r2SCAN with HSE06 band edges run on WO3 (space group Pbcn), Cl on O's site, site 8d at 0.22 0.49 0.01 (remark: further charges may be stable) finished: (+/0) thermodynamic transition level above the valence band edge = 2.88 eV, donor ionization energy (+/0) = 0.00 eV
r2SCAN with HSE06 band edges run on rocksalt MgO, chlorine dopant on an oxygen site, growth conditions giving the lowest defect formation energy (remark: further charges may be stable) finished: ΔHf (EF = E_VBM + Eg/2) = 1.78 eV
r2SCAN+rVV10 run on trigonal SiO2(10-10) with a rhombohedral NdAlO3(10-14) overlayer finished: d_min (film–substrate) = 1.59 angstrom
DFT (r2SCAN) run on In4Rh2Sc5 (space group Pbam, #55), neutral vacancy on the indium sublattice, Wyckoff position 4h (0.2, 0.57, 0.5), in the In-rich limit finished: defect formation energy without geometry optimisation = 2.45 eV
vdW-DF2 run on F6SnZn (space group R-3, #148), lead dopant on a tin site, site fraction 1/4 finished: calculated max. energy gap near EF = 2.349 eV, calculated energy separation between the highest filled and lowest empty states = 2.349 eV
rSCAN run on Br7K3Si (space group P4/mbm, #127) finished: calculated bandgap = 2.15 eV
r2SCAN+rVV10 run on LiSnP (space group P63mc) finished: net magnetic moment μ = 0.00 μ_B/atom
DFT (r2SCAN) run on FrH2Na (space group P4/nmm, #129) finished: H 1s electron count per atom (filled states) = 1.6, DOS-weighted average of E − E_VBM over occupied H 1s states = -0.89 eV
DFT (r2SCAN) run on Ca2F6Zn (space group P2_1/c, #14) finished: static k value = 7.1
DFT (r2SCAN) run on Ga4ScZn (space group Immm, #71) finished: Ga 4p electron count per atom (filled states) = 2.3, band center ε_4p − EF of occupied Ga states = -3.91 eV
DFT (r2SCAN) run on C2N2TaZr3 (space group R-3m, #166), (0001) plane strained biaxially by +1% finished: electronic DOS in a window of about ±0.2 eV centered on the Fermi energy = 0.292 states/eV per atom, elastic strain energy = 3.850 meV atom⁻¹, ⟨σ∥⟩ (tension positive) = 5.164 GPa
r2SCAN+SOC run on F6SiSr (space group R-3m, #166) finished: valence-band spin splitting = 0.00 meV, coefficient α of the SOC-induced valence-band spin splitting = 0.00 eV Å, spin splitting ΔCB = 0.00 meV, conduction-band spin-splitting coefficient α = 0.00 eV Å
DFT (r2SCAN) run on Ag6AuPt2 (space group C2/m, #12) finished: Fermi-level DOS including spin-orbit effects = 0.28 per eV per atom
r2SCAN+rVV10 run on KNbO2 (space group P6_3/mmc, #194) finished: calculated bandgap = 1.44 eV
hybrid DFT (HSE06) run on GaTaO4 (space group Pnc2), (110) surface, 8.5 Å film finished: calculated lowest direct bandgap = 5.125 eV
DFT (r2SCAN) run on CdIO2Sb (space group P2_1/m, #11) finished: Vzz at the I nucleus = 22.1 ×10²¹ V/m², electric field gradient asymmetry η at the iodine nucleus = 0.20, magnitude of the I quadrupole coupling constant = 368 MHz, highest I NQR frequency = 109 MHz
r2SCAN+U run on HfNi3O5 (space group P2_1/c, #14) finished: formation energy = -2.07 eV atom⁻¹
PBE0 run on monoclinic O2Zr (space group P2_1/c, #14), gallium dopant on a zirconium site complexed with a germanium dopant on a zirconium site (remark: the host may rearrange around Ga_Zr–Ge_Zr(+1); a level of Ga_Zr–Ge_Zr may be missing) finished: complex binding energy for Ga_Zr^0 + Ge_Zr^+ -> (Ga_Zr-Ge_Zr)^+ (positive means attraction) = 0.55 eV
DFT (r2SCAN) run on Ga4Sc2Ti3 (space group P2_1/c, #14) finished: electronic density of states at the Fermi level N(EF) = 0.68 per eV per atom
DFT (r2SCAN) run on In6Sn2Sr (space group P-3m1, #164) finished: color coordinate L* = 93, a* coordinate in CIELAB color space = -1, CIE 1976 b* coordinate = 1, CIE 1976 a,b chroma = 1
PET-OMat-S (machine-learned potential) run on chalcopyrite CuGaS2 (space group I-42d) finished: formation energy = -0.58 eV atom⁻¹
DFT (r2SCAN) run on Mg3Zn11 (space group Immm) finished: color coordinate L* = 91, a* coordinate in CIELAB color space = -2, CIE 1976 b* coordinate = -2, CIE 1976 a,b chroma = 3
r2SCAN+rVV10 run on Br7Fr3Sn2 (space group I4/mmm, #139) finished: energy separation between the two highest valence bands = 0.42 eV
DFT (r2SCAN) run on La5Rh2Bi (space group I4/mcm) finished: worst-axis resistivity scaling figure of merit ρ0 × λ = 52.0 ×10⁻¹⁶ Ω m², spin polarization of the current = -11 %